Calculated properties

Q: What does GGA-PBEsol give for Ag3RhPt5 in Fmm2?
A: The volume of the conventional unit cell is 551.2 Å³ and the number of formula units Z is 4.

Task: estimate the GGA-PBE result for Zr3Ni3Sb4 in I-43d.
Answer: conventional cell volume 759.6 Å³ and number of atoms in the cell 40

Q: What does GGA-PBEsol give for Sc2MoZn in P4/mmm?
A: The unit cell volume is 71.38 Å³ and the number of formula units Z is 1.

Q: What does GGA-PBE give for zinc blende NiN?
A: The unit cell volume (Z = 4) is 80.53 Å³ and the volume per atom is 10.07 Å³.